Simulation summary

compound & space group & theory & result \\
\hline
Ni$_{3}$ZrS$_{3}$ & #148 & r2SCAN & elastic constant (C11) 212 GPa; elastic constant (C12) 89.8 GPa; elastic constant (C13) 79.9 GPa; elastic constant (C33) 223 GPa; elastic constant (C44) 64.8 GPa; elastic constant (C14) 1.3 GPa \\
Ca(N$_{3}$)$_{2}$·2H$_{2}$O & #14 & r²SCAN+rVV10 & elastic constant (C46) 0.0 GPa \\
LiCa$_{2}$InGe$_{2}$ & #62 & r2SCAN & elastic constant (C44) 44.1 GPa; elastic constant (C55) 43.7 GPa; elastic constant (C66) 46.6 GPa \\
GeTeSe & #71 & r²SCAN+rVV10 & elastic constant (C44) 14.8 GPa; elastic constant (C55) 0.7 GPa; elastic constant (C66) -0.4 GPa \\
La$_{5}$RuGe$_{2}$ & #55 & r2SCAN & elastic constant (C11) 66.1 GPa; elastic constant (C12) 37.1 GPa; elastic constant (C13) 36.8 GPa; elastic constant (C22) 90.5 GPa; elastic constant (C23) 43.2 GPa; elastic constant (C33) 95.9 GPa \\
orthorhombic Ni$_{2}$Si & - & r2SCAN & elastic constant (C11) 251 GPa; elastic constant (C12) 163 GPa; elastic constant (C13) 157 GPa; elastic constant (C22) 377 GPa; elastic constant (C23) 175 GPa; elastic constant (C33) 362 GPa \\
MgHfPt2Bi2 & I-42d & r2SCAN & elastic constant (C11) 159 GPa; elastic constant (C12) 83.3 GPa; elastic constant (C13) 81.2 GPa; elastic constant (C33) 163 GPa; elastic constant (C44) 45.8 GPa; elastic constant (C66) 41.8 GPa \\
BaSr3Co4O12 & P1 & r²SCAN+U & elastic constant (C44) 43.2 GPa; elastic constant (C55) 33.0 GPa; elastic constant (C66) 19.7 GPa; elastic constant (C14) -1.2 GPa; elastic constant (C15) -11.5 GPa; elastic constant (C16) 1.1 GPa \\